## tetragonal Ag4SiO4 (P42/n, No. 86), 300 K
r2SCAN results
lattice thermal conductivity within one 100 nm grain (a): 1.0 W/(m K)
lattice thermal conductivity within one 100 nm grain (b): 1.0 W/(m K)
lattice thermal conductivity within one 100 nm grain (c): 0.76 W/(m K)

## rhombohedral CsICl2 (R-3m, No. 166)
r2SCAN+rVV10 results
rms displacement at 298 K (Cs, c): 0.180 Å
rms displacement at 298 K (Cs, perpendicular to c): 0.171 Å
rms displacement at 298 K (I, c): 0.146 Å
rms displacement at 298 K (I, perpendicular to c): 0.146 Å
rms displacement at 298 K (Cl, c): 0.150 Å
rms displacement at 298 K (Cl, perpendicular to c): 0.182 Å

## orthorhombic SrZnHf2N4 (Cmcm, No. 63), holes
HSE06+SOC results
highest power factor over relaxation time (300 K): 15 ×10¹⁰ W/(m K² s)
highest power factor over relaxation time (600 K): 32 ×10¹⁰ W/(m K² s)
highest power factor over relaxation time (900 K): 46 ×10¹⁰ W/(m K² s)

## orthorhombic La3AuN (Ima2, No. 46)
r2SCAN+rVV10 results
mean Bader charge (La): 1.35 e
mean Bader charge (Au): -2.23 e
mean Bader charge (N): -1.83 e

## trigonal Ga2Al2Se3S (P3m1, No. 156)
PBEsol+D3 results
calculated band gap: 0.89 eV

## P2/c ZnWO4(010) on I-42d SiO2(001)
r2SCAN+rVV10 with HSE06 band edges results
valence offset (film less substrate): -0.0604 eV
conduction offset (film less substrate): -3.54 eV

## RhIr2Pd (R-3m)
r2SCAN results
permittivity at 633 nm (ε1): -30
permittivity at 633 nm (ε2): 30

## tetragonal ZrNb2W3 (P4/mmm, No. 123)
HISS results
bulk modulus: 223 GPa

## SmZn2Al2 (I4/mmm)
r2SCAN results
volume: 18.6 Å³ per atom

## tetragonal In (I4/mmm, No. 139)
PBE results
lattice constant a: 3.334 Å
lattice constant c: 4.950 Å
experimental value: a = 3.25, c = 4.95 Å (A6, body-centred tetragonal cell)

## triclinic In2O(PO4) (P-1, No. 2)
r2SCAN results
static dielectric constant: 12.2

## trigonal ScZrTc4 (P-3m1, No. 164)
r2SCAN results
shear modulus: 36 GPa
Young's modulus: 102 GPa

## orthorhombic Ge3Se4 (I222, No. 23)
r2SCAN+rVV10 results
volume: 26.7 Å³ per atom

## amorphous C33H27Si27N13 at 2.168 g/cm³
r2SCAN+rVV10 results
remark: a learned potential made the glass; this method failed its lab check; its conductivities tend to be low
Allen-Feldman thermal conductivity at 300 K: 0.823 W/(m K)
thermal diffusivity at 300 K: 0.444 mm²/s

## Mo3C2 (Pmn21), (120) surface
r2SCAN results
work function: 3.90 eV

## orthorhombic BaLaAgTe2S (Cmcm, No. 63)
r2SCAN+SOC results
r2SCAN gap with the coupling: 1.19 eV